{"formula": "orthorhombic Ba₂Br₅", "sg": "Ibam, orthorhombic", "case": "under biaxial strain of -1.5% in the (001) plane", "xc": "HSE06 hybrid DFT", "remark": "doubtful", "density of states within about 0.4 eV of the Fermi level [states/eV per atom]": 0.176}
{"formula": "Pm-3m YB6(111) on Fm-3m ScSb(100)", "xc": "r2SCAN+rVV10", "work of separation [J/m²]": 1.04, "shortest distance across [Å]": 2.36, "contact potential [eV]": 0.00}
{"formula": "monoclinic Ga₂O₃", "case": "Ge–N complex (Ge_Ga–N_O)", "xc": "HSE06 hybrid DFT", "remark": "Ge_Ga–N_O(+5) is lower with its parts further apart; Ge_Ga–N_O(+5) may not be converged; the host may rearrange around Ge_Ga–N_O(+3)", "transition level above valence band (+5/+3) [eV]": 0.55, "transition level below conduction band (+5/+3) [eV]": 3.63}
{"formula": "Ni5B2", "sg": "C2/c", "case": "interstitial Zn", "xc": "r2SCAN meta-GGA", "change of the cell's net moment with one Zn atom added [μB]": 0.00}
{"formula": "Hf3PbC2", "sg": "P63/mmc", "xc": "r2SCAN meta-GGA", "bulk modulus [GPa]": 160}
{"formula": "RhAs2", "sg": "P21/c", "xc": "r2SCAN + spin-orbit coupling", "remark": "The undoped crystal's own electrons and holes change the coefficient by 10 μV/K or more up to 10¹⁹ per cm³ at 600 K and up to 10²⁰ at 900 K, and the second set's often at heavier doping and lower temperature too. Those values hang on the gap, and on giving electrons and holes the same relaxation time. r2SCAN usually makes a gap too narrow. HSE06 gives these bands a gap of 0.68 eV", "undoped conductivity over relaxation time (third, 300 K) [×10¹⁸ per Ω m s]": 0.00077, "undoped conductivity over relaxation time (third, 600 K) [×10¹⁸ per Ω m s]": 0.15, "undoped conductivity over relaxation time (third, 900 K) [×10¹⁸ per Ω m s]": 1.3}
{"formula": "BaIn2Se4", "sg": "Fddd", "case": "In on Ba's site, site 8a at 0.12 0.12 0.12", "xc": "r2SCAN+rVV10 with HSE06 band edges", "zero phonon line (electron capture at charge 0) [eV]": 1.36, "relaxation energy (electron capture at charge 0) [eV]": 0.47, "mean phonon energy (electron capture at charge 0) [meV]": 14, "lower bound on the Huang Rhys factor (electron capture at charge 0)": 32.4, "classical barrier to nonradiative capture (electron capture at charge 0) [eV]": 0.43, "emission peak if radiative (electron capture at charge 0) [eV]": 0.90}
{"formula": "AlN", "case": "C–Li complex (C_N–Li_Al)", "xc": "HSE06 hybrid DFT", "remark": "C_N–Li_Al(+5) can rearrange into a lower defect; C_N–Li_Al(+5) may not be converged; C_N–Li_Al(+4) can rearrange into a lower defect; C_N–Li_Al(+4) may not be converged; C_N–Li_Al can rearrange into a lower defect", "transition level above valence band (+5/+4) [eV]": 0.37, "transition level below conduction band (+5/+4) [eV]": 5.23}
{"formula": "trigonal GeSi₁₀C₅", "sg": "P3m1, trigonal", "xc": "DFT (PBEsol)", "energy of formation [eV per atom]": 0.60}
{"formula": "amorphous Ba₀.₃₇Hf₀.₃₄Ta₀.₂₉O₁.₇₈", "xc": "r2SCAN with HSE06's shift", "remark": "a learned potential made the glass", "computed Tauc gap [eV]": 5.289, "refractive index at 633 nm": 1.924}
{"formula": "tetragonal NiPd₂VGe₂(001)", "sg": "P-4m2, tetragonal", "case": "film 19.9 angstroms in thickness", "xc": "DFT (PBEsol)", "mean distance to the nearest neighbour [Å]": 2.496, "distance between the film's outermost nuclei [Å]": 17.49, "shortest distance between two atoms [Å]": 2.466}
{"formula": "monoclinic CdAg₂GeTe₃Se", "sg": "Cm, monoclinic", "case": "electrons in the conduction band", "xc": "r2SCAN + spin-orbit coupling", "remark": "The undoped crystal's own electrons and holes change the coefficient by 10 μV/K or more up to 10¹⁹ per cm³ at 600 K and up to 10¹⁹ at 900 K, and the second set's often at heavier doping and lower temperature too. Those values hang on the gap, and on giving electrons and holes the same relaxation time. r2SCAN usually makes a gap too narrow. HSE06 gives these bands a gap of 0.50 eV", "highest power factor over relaxation time (300 K) [×10¹⁰ W/(m K² s)]": 3.4, "highest power factor over relaxation time (600 K) [×10¹⁰ W/(m K² s)]": 12, "highest power factor over relaxation time (900 K) [×10¹⁰ W/(m K² s)]": 22}
{"formula": "emplectite (CuBiS₂)", "case": "vacancy on the Bi sublattice (V_Bi)", "xc": "r2SCAN+rVV10 with HSE06 band edges", "remark": "further charges may be stable", "transition level above valence band (+1/-3) [eV]": 0.49, "transition level below conduction band (+1/-3) [eV]": 0.80}
{"formula": "monoclinic Mg(IO₃)₂·4H₂O", "sg": "P2₁/c, monoclinic", "xc": "r2SCAN+rVV10", "energy above hull [meV/atom]": 1, "cohesive energy [eV/atom]": 3.53, "density [g/cm³]": 3.39, "formation energy with spin-orbit coupling [eV/atom]": -1.053, "experiment": "density = 3.3 g/cm³ (monoclinic, 291.65 K)"}
{"formula": "tetragonal Zn₅Hf₄Y", "sg": "P4/mmm, tetragonal", "xc": "r2SCAN meta-GGA", "resistivity times mean free path along worst axis [×10⁻¹⁶ Ω m²]": 90.5}
{"formula": "tetragonal AlSr₂BaO₄F", "sg": "I4/mcm, tetragonal", "case": "vacancy on the Al sublattice (V_Al)", "xc": "r2SCAN with HSE06 band edges", "zero phonon line (electron capture at charge -2) [eV]": 3.59, "relaxation energy (electron capture at charge -2) [eV]": 1.14, "mean phonon energy (electron capture at charge -2) [meV]": 45, "lower bound on the Huang Rhys factor (electron capture at charge -2)": 25.5, "classical barrier to nonradiative capture (electron capture at charge -2) [eV]": 1.31, "emission peak if radiative (electron capture at charge -2) [eV]": 2.45}
{"formula": "La4N3F", "sg": "Cmmm", "xc": "r2SCAN meta-GGA", "remark": "metallic, and in good metals electrons carry most of the heat", "bulk over shear modulus": 1.92, "longitudinal sound speed [km/s]": 5.31, "transverse sound speed [km/s]": 2.94, "mean sound speed [km/s]": 3.28, "Debye temperature [K]": 371, "minimum lattice thermal conductivity [W/(m K)]": 0.90}
{"formula": "orthorhombic W₂TaB(041)", "sg": "Cmcm, orthorhombic", "xc": "r2SCAN meta-GGA", "work function [eV]": 4.27}
{"formula": "AlTi₂C MAX phase", "sg": "P6₃/mmc, hexagonal", "xc": "BEEF-vdW", "elastic constant C33 [GPa]": 276, "elastic constant C44 [GPa]": 112, "elastic constant C66 [GPa]": 120}
{"formula": "hexagonal ScTlS₂", "sg": "P6₃/mmc, hexagonal", "xc": "r2SCAN+rVV10", "bulk modulus [GPa]": 59}
{"formula": "tetragonal InAg₆Sb", "sg": "P4/mmm, tetragonal", "xc": "r2SCAN meta-GGA", "shear modulus [GPa]": 25.2, "Young's modulus [GPa]": 69.2, "Poisson ratio": 0.37, "density [g/cm³]": 9.73, "hydrostatic bulk modulus [GPa]": 90.1, "universal anisotropy index": 0.32}
{"formula": "trigonal Zn₂Au₂Ba₃P₄", "sg": "P-3m1, trigonal", "xc": "r2SCAN meta-GGA", "remark": "metallic, and in good metals electrons carry most of the heat", "bulk over shear modulus": 1.75, "longitudinal sound speed [km/s]": 4.13, "transverse sound speed [km/s]": 2.35, "mean sound speed [km/s]": 2.61, "Debye temperature [K]": 268, "minimum lattice thermal conductivity [W/(m K)]": 0.58}
{"formula": "tetragonal Sn₂Pd₂La", "sg": "P4/nmm, tetragonal", "xc": "r2SCAN meta-GGA", "states at the Fermi level [per eV per atom]": 0.53}
{"formula": "monoclinic VOF₂", "sg": "P2, monoclinic", "xc": "r2SCAN+U", "mean Bader charge (V) [e]": 2.28, "mean Bader charge (O) [e]": -0.86, "mean Bader charge (F) [e]": -0.71}
{"formula": "Sr4Pd2Au", "sg": "R-3m", "xc": "PET-OMAD-S (machine-learned potential)", "elastic constant C44 [GPa]": 20.43, "Poisson's ratio (Hill average)": 0.296, "longitudinal speed of sound in a polycrystal [km/s]": 3.022, "transverse speed of sound in a polycrystal [km/s]": 1.627, "elastic Debye temperature [K]": 176.1}
{"formula": "Y2BiSb", "sg": "R-3m", "case": "(10-11) surface, ending in half a plane of Sb over Y", "xc": "r2SCAN+rVV10", "work function [eV]": 4.53}
{"formula": "monoclinic Zn₂Pt₄Pd₃", "sg": "C2/m, monoclinic", "xc": "r2SCAN meta-GGA", "permittivity at 633 nm (ε1)": -13, "permittivity at 633 nm (ε2)": 18}
{"formula": "tetragonal NiTl₂Br₅", "sg": "I4mm, tetragonal", "xc": "HSE06 hybrid DFT", "sizes of the largest moments within atomic spheres (Ni) [μB]": 1.26}
{"formula": "Ba3Si4P6", "sg": "P21/m", "case": "Ge on P's site, site 2e at 0.1 0.25 0.41", "xc": "HSE06 hybrid DFT", "transition level above valence band (0/-1) [eV]": 0.69, "transition level below conduction band (0/-1) [eV]": 0.39}
{"formula": "tetragonal Au₂MnCr", "sg": "I-4m2, tetragonal", "xc": "r2SCAN meta-GGA", "net moment [μB per atom]": 0.03}
{"formula": "orthorhombic CuAuLaCa", "sg": "Amm2, orthorhombic", "xc": "DFT (PBEsol)", "lowest optical phonon at the zone centre (negative if imaginary) [cm⁻¹]": 80.07}
{"formula": "orthorhombic Au₂LaSb", "sg": "Pmmn, orthorhombic", "xc": "r2SCAN meta-GGA", "interband ε2 (0.5 eV)": 48, "interband ε2 (0.75 eV)": 46, "interband ε2 (1 eV)": 42, "interband ε2 (1.25 eV)": 30, "interband ε2 (1.5 eV)": 22, "interband ε2 (2 eV)": 15}